DFT results

We ran r2SCAN on Sc4Ir2Ag (R-3m) and found that its K0 is 120 GPa.
We ran r2SCAN on the (0 0 1) surface of monoclinic PtNiCa2O6 (#12) (terminated by a half layer of Ni, with O beneath) and found that its surface energy per unit area is 1.42 J m⁻².
When the neutral zirconium vacancy (site 1 of 3) in tetragonal Cu3Zr5 (#123) (supercell size: 32 atoms) is calculated with optPBE-vdW, the density of states within about 0.4 eV of the Fermi energy is 0.880 states/eV per atom.
When orthorhombic Zn2PtSr3 (#62) is calculated with r2SCAN, the occupation n_5d per Pt atom is 9.5, the occupied Pt 5d band centre relative to EF is -3.16 eV, the occupation n_3d per Zn atom is 10 and the occupied Zn 3d band centre relative to EF is -7.41 eV.
We ran r2SCAN on tetragonal GaZnPdIr (#99) and found that its bandwidth of hyperbolic dispersion is 0.00 eV and its average interband dielectric loss factor ε″ over the 800–2500 nm band is 19.
When monoclinic Pt2PbSrBa2O6 (#8) (under biaxial strain of +1.6% in the (010) plane) is calculated with HSE06, the lowest optical-branch frequency at the BZ center (negative for an imaginary mode) is 25.12 cm-1.
When tetragonal La5Si2Bi (#140) is calculated with r2SCAN (remark: metallic, and in good metals electrons carry most of the heat), the B/G ratio is 2.15, the longitudinal sound velocity is 3.55 km s⁻¹, the shear sound velocity is 1.90 km s⁻¹, the average sound velocity is 2.12 km s⁻¹, the Debye temperature (ΘD) is 201 K and the theoretical minimum κL is 0.41 W/(m·K).
We ran HSE12 on SrCa3Pt (Pm-3m) and found that its density of states within about 0.4 eV of the Fermi energy is 0.524 states/eV per atom.
When tetragonal Al2Ir2Ba (#139) is calculated with r2SCAN, the net magnetization is 0.00 μ_B/atom.
When chalcopyrite SnZnAs2 (#122) is calculated with HSE06 + spin-orbit coupling, the S (undoped, 600 K) is -430 μV K⁻¹ and the S (undoped, 900 K) is -276 μV K⁻¹.
When rhombohedral Ba3Te2O9 (#167) is calculated with r2SCAN, the Ba-projected mean phonon frequency is 91 cm-1, the Te-projected mean phonon frequency is 245 cm-1 and the O-projected mean phonon frequency is 415 cm-1.
We ran r2SCAN on monoclinic Ti3GeSiN6 (#11) and found that its G is 88 GPa and its elastic modulus is 211 GPa.
When monoclinic Fe2ZnS4 (#7) is calculated with HSE06, the calculated minimum vertical gap between the valence and conduction bands is 2.28 eV, the crystal density is 3.35 g/cc and the energy relative to competing phases is 63 meV/atom.
When tetragonal RuSc2Ge (#123) is calculated with r2SCAN, the bare conduction-electron plasma energy Ep is 4.77 eV, the minimum unscreened plasma energy over polarizations is 3.76 eV, the position of the lowest plasmon resonance is 15.61 eV, the localised surface plasmon Q factor (−ε1/ε2) for 633 nm light is 0.00, the total solar absorptance of an opaque surface is 44 % and the daylight transmittance of a 10 nm film is 26 %.
We ran PET-OMat-S (machine-learned potential) on monoclinic Al6GaSb3As4 (#12) and found that its lowest optical-branch frequency at the BZ center (negative for an imaginary mode) is 33.64 cm-1.
When tetragonal Pt6FeCr (#123) ((1+1) SL) is calculated with PBEsol+DMFT, the maximum PM-phase persistent d-shell moment is 3.401 μB and the largest instantaneous d-shell magnetic moment is 3.674 μB.
When the trigonal Ho2O2Se(0001)/tetragonal CuGaS2(101) interface is calculated with r2SCAN+rVV10, the work of separation is 0.489 J m⁻², the shortest distance across the interface is 1.98 Å and the interface dipole (ID) is -0.782 eV.
When monoclinic Al3NiNaCl12 (#14) is calculated with r2SCAN+U+rVV10 shifted to the HSE06 gap, the optical absorption edge at 1 μm⁻¹ (direct transitions only) is 4.75 eV, the calculated absorption edge offset above Eg is 0.22 eV, the optical absorption edge at 10 μm⁻¹ (direct transitions only) is 7.67 eV, the direct absorption coefficient at 589 nm is 0.00 per μm and the ideal solar cell efficiency for a 0.5 μm thick absorber with direct absorption only is 0.0 %.
When the (4 1 1) surface of cubic Th4Ge3 (#220) is calculated with r2SCAN, the surface energy per unit area is 1.34 J m⁻².
We ran r2SCAN on D03 Co3Fe and found that its single-axis rms displacement u_rms (Fe, 0 K) is 0.039 Å and its single-axis rms displacement u_rms (Co, 0 K) is 0.039 Å.
When tetragonal AuNiMn2N (#123) is calculated with r2SCAN, the CIE 1976 lightness is 76, the a* is -6, the CIELAB b* is 4 and the chroma C* is 7.
When triclinic VTlNa2Cl6 (#1) is calculated with r2SCAN+U+rVV10, the 300 K effective density of valence-band states NV is 9.6e+19 cm⁻³, the separation of the two highest valence bands in the VBM spin channel is 0.10 eV and the E_VBM − E_VBM(opposite spin) is 0.47 eV.
When cubic Sn3GaAu4Mg4 (#215) is calculated with rev-vdW-DF2 (remark: doubtful: it includes the strain energy of another functional's geometry), the formation energy from the elements is -0.44 eV per atom.
We ran r2SCAN on orthorhombic Sc2GeP (#63) and found that its K0 is 97 GPa.